Simulation summary

rhombohedral VS2 (R-3m, No. 166); PBEsol+DMFT (remark: not the ground state); electronic heat capacity coefficient γ: 8.064 mJ/(mol K²)
tetragonal Ca2Ni4SnGe3 (P-4m2, No. 115); r2SCAN meta-GGA; energy above hull: 36 meV/atom; cohesive energy: 4.25 eV/atom; states at Fermi level: 0.51 per eV per atom; unenhanced Sommerfeld coefficient: 11.9 mJ/(mol K²); density: 6.39 g/cm³; formation energy with spin-orbit coupling: -0.486 eV/atom
PuTe2 (P4/nmm); r²SCAN+rVV10; energy above hull: 0.0 meV/atom; cohesive energy: 4.14 eV/atom; states at Fermi level: 0.96 per eV per atom; unenhanced Sommerfeld coefficient: 6.81 mJ/(mol K²); density: 9.29 g/cm³; formation energy with spin-orbit coupling: -1.195 eV/atom
tetragonal LaNiSiN(100) slab (P4/nmm, No. 129), slab thickness = 7.6 Å; PBEsol+DMFT; electronic heat capacity coefficient γ: 6.084 mJ/(mol K²)
delta′-Ti2N; PBEsol+DMFT; electronic heat capacity coefficient γ: 3.957 mJ/(mol K²)
tetragonal HfNiPtCu (I-4m2, No. 119); r2SCAN meta-GGA; energy above hull: 39 meV/atom; cohesive energy: 5.80 eV/atom; states at Fermi level: 0.36 per eV per atom; unenhanced Sommerfeld coefficient: 3.40 mJ/(mol K²); density: 14.37 g/cm³; formation energy with spin-orbit coupling: -0.646 eV/atom
monoclinic CuSnS3 (P2_1/m, No. 11); PBEsol+DMFT; electronic heat capacity coefficient γ: 3.955 mJ/(mol K²)
Ti2PdPt (P4/mmm); r2SCAN meta-GGA; energy above hull: 24 meV/atom; cohesive energy: 5.57 eV/atom; states at Fermi level: 0.70 per eV per atom; unenhanced Sommerfeld coefficient: 6.56 mJ/(mol K²); density: 10.71 g/cm³; formation energy with spin-orbit coupling: -0.774 eV/atom
monoclinic Ba2Al3Si2 (C2/m, No. 12); r2SCAN meta-GGA; energy above hull: 107 meV/atom; cohesive energy: 3.77 eV/atom; states at Fermi level: 0.35 per eV per atom; unenhanced Sommerfeld coefficient: 5.74 mJ/(mol K²); density: 3.66 g/cm³
tetragonal La6Co13Tl (I4/mcm, No. 140); r2SCAN meta-GGA; energy above hull: 15 meV/atom; cohesive energy: 4.44 eV/atom; states at Fermi level: 0.68 per eV per atom; unenhanced Sommerfeld coefficient: 32.0 mJ/(mol K²); density: 7.86 g/cm³; formation energy with spin-orbit coupling: -0.091 eV/atom
3R-NbSe2; PBEsol+DMFT; electronic heat capacity coefficient γ: 7.938 mJ/(mol K²) [measured: NbSe2 (2H, P63/mmc): Sommerfeld coefficient 18.51 mJ/(mol K²)]
CuZnP (R3m); r2SCAN meta-GGA; energy above hull: 44 meV/atom; cohesive energy: 3.08 eV/atom; states at Fermi level: 0.07 per eV per atom; unenhanced Sommerfeld coefficient: 0.54 mJ/(mol K²); density: 5.51 g/cm³
tetragonal CaRhN (P4_2/mmc, No. 131); PBEsol+DMFT; electronic heat capacity coefficient γ: 4.020 mJ/(mol K²)
cubic MgV4S8 (F-43m, No. 216); r2SCAN meta-GGA; vibrational entropy (50 K): 16 J/(mol K); vibrational entropy (100 K): 72 J/(mol K); vibrational entropy (200 K): 205 J/(mol K); vibrational entropy (298 K): 311 J/(mol K); vibrational entropy (600 K): 523 J/(mol K); vibrational entropy (1000 K): 684 J/(mol K)
orthorhombic Sr3In9Ga2 (Immm, No. 71); r2SCAN meta-GGA; energy above hull: 39 meV/atom; cohesive energy: 2.74 eV/atom; states at Fermi level: 0.33 per eV per atom; unenhanced Sommerfeld coefficient: 10.8 mJ/(mol K²); density: 6.28 g/cm³
VPt3 (P63/mmc), (0001) surface, 4.5 Å film; PBEsol+DMFT; electronic heat capacity coefficient γ: 19.780 mJ/(mol K²)
tetragonal La5ZnGa4 (P4/mmm, No. 123); r2SCAN meta-GGA; energy above hull: 59 meV/atom; cohesive energy: 3.81 eV/atom; states at Fermi level: 0.76 per eV per atom; unenhanced Sommerfeld coefficient: 17.9 mJ/(mol K²); density: 6.44 g/cm³
cubic Lu15Co16Ni17 (F-43m, No. 216); r²SCAN, harmonic; ratio of the lowest phonon gap's upper edge to its lower (1 if there is no gap) by r2SCAN: 1.03; zero-point energy by r2SCAN: 29.0 meV per atom; vibrational entropy at 298 K by r2SCAN: 1694 J/(mol K)
cubic LuNi4Cu3O12 (Im-3, No. 204); PBEsol+DMFT; electronic heat capacity coefficient γ: 45.00 mJ/(mol K²)
LiNbO3-type PbZnO3 (R3c); r²SCAN, quasi-harmonic to first order, at constant pressure, with the electrons' part, if any; heat capacity at constant pressure at 300 K by r2SCAN: 104.5 J/(mol K)
Fe3Ni2Ir4 (C2/m); r2SCAN meta-GGA; energy above hull: 102 meV/atom; cohesive energy: 5.80 eV/atom; states at Fermi level: 0.84 per eV per atom; unenhanced Sommerfeld coefficient: 17.82 mJ/(mol K²); density: 15.14 g/cm³; formation energy with spin-orbit coupling: -0.051 eV/atom
cubic TaNiSi (F-43m, No. 216); PBEsol+DMFT; electronic heat capacity coefficient γ: 5.307 mJ/(mol K²)
monoclinic SrCu4Zn2 (P2_1/c, No. 14); r²SCAN, quasi-harmonic to first order, at constant pressure, with the electrons' part, if any; heat capacity at constant pressure at 300 K by r2SCAN: 175.0 J/(mol K)
SrAu2 (Imma); r2SCAN meta-GGA; energy above hull: 0.0 meV/atom; cohesive energy: 3.67 eV/atom; states at Fermi level: 0.28 per eV per atom; unenhanced Sommerfeld coefficient: 1.98 mJ/(mol K²); density: 10.78 g/cm³; formation energy with spin-orbit coupling: -0.783 eV/atom